| formula | symmetry | theory | result |
|---|---|---|---|
| Sc4Al3Si | Pmm2 | r²SCAN | field gradient Vzz (Si) -0.69 ×10²¹ V/m²; field gradient's asymmetry (Si) 0.43 |
| La2Y3Ir2 | C2/m | r²SCAN | field gradient Vzz (La) -6.26 ×10²¹ V/m²; quadrupole coupling size (La) 31.2 MHz; highest NQR line (La) 6.60 MHz |
| KNpGeBr6 | P-31c | r²SCAN+U | field gradient Vzz (K) -0.149 ×10²¹ V/m²; field gradient's asymmetry (K) 0.00; quadrupole coupling size (K) 0.217 MHz; highest NQR line (K) 0.109 MHz; field gradient Vzz (Ge) -0.56 ×10²¹ V/m²; field gradient's asymmetry (Ge) 0.00 |
| Ca2Ge2Si | C2/m | r²SCAN | field gradient Vzz (Si) -3.03 ×10²¹ V/m²; field gradient's asymmetry (Si) 0.65 |
| MoNi14Pt | Amm2 | r²SCAN | field gradient Vzz (Mo) 2.78 ×10²¹ V/m²; quadrupole coupling size (Mo) 1.48 MHz; highest NQR line (Mo) 0.431 MHz |
| BaSrCaWO6 | Cm | r²SCAN | field gradient Vzz (W) -1.85 ×10²¹ V/m²; field gradient's asymmetry (W) 0.58 |
| Sc8Ru2Zn | Imm2 | r²SCAN | field gradient Vzz (Ru) 9.51 ×10²¹ V/m²; field gradient's asymmetry (Ru) 0.56; quadrupole coupling size (Ru) 106 MHz; highest NQR line (Ru) 30.1 MHz; field gradient Vzz (Zn) -2.92 ×10²¹ V/m²; field gradient's asymmetry (Zn) 0.34 |
| BaInSn | P3m1 | r²SCAN | field gradient Vzz (Ba) 3.02 ×10²¹ V/m²; field gradient's asymmetry (Ba) 0.00; quadrupole coupling size (Ba) 17.2 MHz; highest NQR line (Ba) 8.62 MHz; field gradient Vzz (In) 1.53 ×10²¹ V/m²; field gradient's asymmetry (In) 0.00 |